Simulation summary

derived from diffusion Monte Carlo on cohesion (with LDA's fixed nodes) and from the RPA on formation and cohesion (on r2SCAN's orbitals) gives the lithium strontium phosphide LiSrP [P6<sub>3</sub>/mmc, hexagonal] a cohesive-energy deficit in the random-phase approximation (RPA) of 0.14 eV atom⁻¹.